Q: What does DFT (r2SCAN) give for the 119Sn Mössbauer spectrum of Ca2PtCu3Sn4 (P-4m2)?
A: The mean isomer shift δ with respect to CaSnO₃ or SnO₂ is 1.86 mm/s.

Q: What does DFT (r2SCAN) give for Zr₂AsN(110) surface (P4/mmm, no. 123) (5.0 Å film)?
A: The density of electronic states g(E) within roughly 0.2 eV on either side of the Fermi level is 0.456 states/eV per atom.

Task: estimate the PET-OMAD-S (machine-learned potential) result for ordered Hf₀.₅Ti₁.₅P (I4mm, no. 107).
Answer: ΔH_f -1.16 eV/atom

Q: What does r2SCAN+U give for Ba₃CaCuSi₆O₁₇ (Ama2, no. 40)?
A: The magnetization is 0.028 T.

Task: estimate the DFT (r2SCAN) result for MoCrNiIr (Pmmm, no. 47).
Answer: abs. cross section per particle volume (small sphere in water, 400–700 nm) 6.9 μm²/μm³ and abs. cross section per particle volume (small sphere in water, 700–1350 nm) 2.6 μm²/μm³

Task: estimate the hybrid DFT (HSE06) result for Ba₄Tl₃InBi₂As₂ (Cm, no. 8).
Answer: calculated bandgap energy 1.06 eV

Q: What does BLYP give for TaTi₂ (Fd3̄m, no. 227) (remark: doubtful: it includes the strain energy of another functional's geometry)?
A: The ΔH_f is 0.21 eV/atom.

Q: What does r2SCAN+U shifted to the HSE06 gap give for quadruple perovskite TmCu₃Fe₄O₁₂ (Im3̄, no. 204)?
A: The α at 589 nm (direct transitions only) is 4.4 per μm and the ideal PCE at 0.5 μm absorber thickness (direct transitions only) is 22.0 %.

Task: estimate the hybrid DFT (HSE06) result for Ho2Te3 (Fddd) (remark: 4f levels left out).
Answer: calculated smallest direct band-gap energy E_g,dir 1.19 eV

Q: What does r2SCANh give for inverse spinel cobalt ferrite (Imma, no. 74) (remark: in the model cell's axes, which needn't be the real crystal's)?
A: The stiffness matrix element C11 is 323 GPa, the stiffness matrix element C12 is 128 GPa, the stiffness matrix element C13 is 158 GPa, the stiffness matrix element C33 is 277 GPa, the stiffness matrix element C44 is 81.4 GPa and the stiffness matrix element C66 is 57.6 GPa.

Q: What does DFT-PBEsol give for FeCoPt₂(110) surface (Pmmm, no. 47) (6.5 Å film)?
A: The density of electronic states g(E) within roughly 0.2 eV on either side of the Fermi level is 1.020 states/eV per atom, the spin polarization ratio near the Fermi energy is -63.17 % and the largest atomic spin magnetic moment is 3.039 μ_B.

Q: What does HSE06 with spin–orbit coupling give for Ga₂SiS (I4̄2d, no. 122)?
A: The smallest principal electron effective mass is 0.36 m_0, the maximum electron effective mass m*_e,max over all directions is 0.53 m_0, the m*_DOS (electrons) is 1.1 m_0, the effective density of states in the conduction band at room temperature is 3e+19 cm^-3, the hole mass is 0.77 m_0 and the smallest eigenvalue of the hole effective mass tensor is 0.75 m_0.

Q: What does DFT (r2SCAN) give for Sc₈As₃P₃S (R3̄m, no. 166)?
A: The 11 component of the elastic stiffness tensor in Voigt notation is 172 GPa, the 12 component of the elastic stiffness tensor in Voigt notation is 45.3 GPa, the 13 component of the elastic stiffness tensor in Voigt notation is 58.2 GPa, the 33 component of the elastic stiffness tensor in Voigt notation is 158 GPa, the 44 component of the elastic stiffness tensor in Voigt notation is 75.7 GPa and the 14 component of the elastic stiffness tensor in Voigt notation is -18.7 GPa.

Q: What does DFT (r2SCAN) give for K₂NpF₆ (Immm, no. 71)?
A: The E_above_hull is 0.0 meV/atom, the crystal binding energy relative to isolated atoms is 4.92 eV/atom, the density ρ is 4.68 g/cm³ and the energy of formation including the spin-orbit interaction is -3.659 eV/atom.

Q: What does DFT (r2SCAN) give for Ba2Pt4ZnAs3 (P-4m2)?
A: The 4s-projected electron count per As site in the occupied bands is 1.7, the As 4s-band center vs. E_F (occupied states) is -11.60 eV, the 4p-projected electron count per As site in the occupied bands is 3.8 and the As 4p-band center vs. E_F (occupied states) is -4.08 eV.

Task: estimate the r2SCAN+rVV10 with HSE06 band edges result for rhombohedral GeSb₂Te₄ (0001) grown on tetragonal KInTe₂ (110), coincidence cell 2.
Answer: valence band discontinuity ΔE_v (positive if higher in GeSb₂Te₄) -0.0932 eV and conduction band discontinuity ΔE_c (positive if higher in GeSb₂Te₄) -1.48 eV